With DD-RSH-CAM with spin-orbit coupling, we obtain for monoclinic Ca3TeO6 (tricalcium tellurate) (P21/c) a calculated excess of the least direct gap over the band gap by DD-RSH-CAM of 0.30 eV.